First-principles data

DFT-PBEsol run on Hf3TaMn4 [P4/mmm] finished: volume of the conventional unit cell (Z = 1) = 118.6 Å³
r2SCAN+rVV10 run on CeNdS4Tl2 [P2/m] finished: cell volume (Z = 1) = 223.0 Å³, volume per atom = 27.88 Å³
PET-MAD-S 1.6 (machine-learned potential) run on O3-NaO2Rh finished: volume of the unit cell (hexagonal axes, 12 atoms) = 127.5 Å³
SevenNet-0 (machine-learned potential) run on CdCu2Se4Si [I-42m] finished: volume of the conventional unit cell = 369.1 Å³, number of formula units Z = 2
DFT-r2SCAN run on Sc6Se5 [C2/m] finished: unit cell volume = 467.7 Å³, number of atoms in the cell = 22
r2SCAN+U run on K2LiNpBr6 [P21/c] finished: unit cell volume (Z = 2) = 649.8 Å³
DFT-PBE run on Cd2S3Zn [I-4m2] finished: cell volume V = 287.9 Å³, number of atoms in the cell = 12
DFT-r2SCAN run on AsMnNb [Pnma] finished: cell volume V (12 atoms) = 180.4 Å³, volume per atom = 15.03 Å³
r2SCAN+rVV10 run on InKSe4Y2 [P2/m] finished: cell volume = 226.3 Å³, number of formula units Z = 1, volume per atom = 28.29 Å³
MACE-MPA-0 (machine-learned potential) run on AlFe4Mn2Sn5 [Immm] finished: cell volume = 428.4 Å³, number of atoms in the cell = 24
EAM (force field) run on γ′-AlNi3 finished: unit-cell volume = 48.47 Å³, number of atoms in the cell = 4
DFT-r2SCAN run on Sc3NbRu4 [I4/mmm] finished: volume of the conventional unit cell (16 atoms) = 257.3 Å³, volume per atom = 16.08 Å³
SOGGA11 run on Ba2GaSn4Zn3 [P-4m2] finished: unit cell volume (10 atoms) = 278.2 Å³
DFT-HSE06 run on PbSe2Te2Zn3 [Cm] finished: unit cell volume = 461.4 Å³, number of atoms in the cell = 16
SCAN+rVV10 run on CdClSb [P2_1/m] (remark: doubtful: this method may have relaxed the cell to another structure than the given one) finished: unit cell volume = 172.6 Å³, number of formula units Z = 2, volume per atom = 28.77 Å³
DFT-PBEsol run on Cu2MoTi3 [P-3m1] finished: conventional cell volume = 86.31 Å³, number of atoms in the cell = 6, volume per atom = 14.38 Å³
MACE-MPA-0 (machine-learned potential) run on LaO3Y [P2_1/m] finished: unit cell volume = 152.3 Å³, number of atoms in the cell = 10
r2SCAN+rVV10 run on La4STe3 [R-3m] finished: conventional cell volume (hexagonal axes, 24 atoms) = 755.3 Å³
DFT-r2SCAN run on CoSn4 [Fdd2] finished: volume of the conventional unit cell (Z = 8) = 955.2 Å³
GAM run on Pd2SSe [P-4m2] finished: conventional cell volume = 87.04 Å³, number of atoms in the cell = 4
DFT-r2SCAN run on GdFeSi [P4/nmm] finished: conventional cell volume (6 atoms) = 110.7 Å³
DFT-r2SCAN run on Sr3Ag2Sn4 [C2/m] finished: volume of the unit cell = 548.1 Å³, number of atoms in the cell = 18
DFT-r2SCAN run on O4Sc2Y [Pm] finished: unit-cell volume (28 atoms) = 324.5 Å³
DFT-PBE run on C2VZr [P4/mmm] finished: unit cell volume (Z = 1) = 44.75 Å³
PET-OMAD-S (machine-learned potential) run on C4MoTaV2 [Pmm2] finished: unit-cell volume (Z = 1) = 77.71 Å³
WC run on Na2Li2BaP2 [R-3m] finished: volume of the unit cell (hexagonal axes, 21 atoms) = 467.3 Å³, volume per atom = 22.25 Å³
MACE-MPA-0 (machine-learned potential) run on FeNiZn4Cd2 [P4/mmm] finished: cell volume V (Z = 1) = 120.5 Å³
DFT-r2SCAN run on YIrP [P-6m2] finished: conventional cell volume (Z = 1) = 56.58 Å³, volume per atom = 18.86 Å³
DFT-r2SCAN run on Al4Zn3 [P6/mmm] finished: unit cell volume = 109.5 Å³, number of formula units Z = 1
revPBE run on Al3Ga [C2/m] finished: cell volume = 135.3 Å³, number of atoms in the cell = 8
DFT-r2SCAN run on Ga3NbZn3 [R-3m] finished: volume of the unit cell (hexagonal axes, 21 atoms) = 350.9 Å³
DFT-HSE06 run on La2O5Sr2 [Cmce] finished: conventional cell volume = 571.3 Å³, number of atoms in the cell = 36, volume per atom = 15.87 Å³